## TlPuBr₄ [No. 12]
r²SCAN+rVV10 results
total magnetic moment per formula unit: 5.00 μB

## MnSn₂ [No. 140]
DFT-r2SCAN results
total magnetic moment per formula unit: 0.00 μB

## Li₂CoPt₆Ga₃ [No. 139]
DFT-r2SCAN results
total magnetic moment per formula unit: 2.35 μB

## BaNiF₄ [No. 36]
B3LYP results
remark: in its own antiferromagnetic order
total magnetic moment per formula unit: 0.00 μB

## TlBiO₂Cl₂ [No. 59]
DFT-r2SCAN results
total magnetic moment per formula unit: 0.00 μB

## NiBeSi [No. 131]
DFT-r2SCAN results
total magnetic moment per formula unit: 0.00 μB

## Ni₂Pd₂Pt₅ [No. 139]
DFT-r2SCAN results
total magnetic moment per formula unit: 4.62 μB

## CoPtPdMn [No. 47]
DFT (LDA) results
remark: not the ground state
total magnetic moment per formula unit: 5.77 μB

## Nb2CoOsSn2 [I-42d]
DFT-r2SCAN results
remark: the magnetic order is undecided
total magnetic moment per formula unit: 0.68 μB

## MgCoSc₂SbI₄ [No. 156]
r²SCAN+rVV10 results
total magnetic moment per formula unit: 0.00 μB

## LiZrSb [No. 129]
DFT-r2SCAN results
total magnetic moment per formula unit: 0.00 μB

## ZrTiSi [No. 139]
DFT-r2SCAN results
total magnetic moment per formula unit: 0.00 μB

## Pb₂VF₆ [No. 225]
DFT-r2SCAN results
remark: the magnetic order is undecided
total magnetic moment per formula unit: 0.00 μB

## K₂Mn₃F₈ [No. 12]
r²SCAN+U results
remark: the magnetic order is undecided
total magnetic moment per formula unit: 15.00 μB

## Co₂TaSe₂ [No. 62]
r²SCAN+rVV10 results
remark: the magnetic order is undecided
total magnetic moment per formula unit: 0.00 μB

## CaLa₄Mg [No. 123]
DFT-r2SCAN results
total magnetic moment per formula unit: 0.00 μB